GeSb4S7 (P21/m) (at 300 K) was studied in r²SCAN+rVV10, where its phonon frequency below which 50% of the heat is carried equals 34 cm-1 and its phonon frequency below which 90% of the heat is carried equals 100 cm-1.
CdInSbTe (R3m, #160) was studied in r²SCAN+rVV10, where its bulk modulus K equals 44 GPa.
A neutral Te vacancy defect in CsRbTe (P4/nmm, #129) (24-atom supercell, referenced to the pure elements) was studied in r²SCAN, where its formation energy E_f equals 4.12 eV.
Within r²SCAN+rVV10 with HSE06 band edges, the cubic CdS (100)/tetragonal CdSnAs2 (100) heterojunction, lattice match 3 (remark: not checked against measurements) is found to have a valence-band offset (CdS minus CdSnAs2) of -1.66 eV and a conduction-band offset (CdS minus CdSnAs2) of 0.25 eV.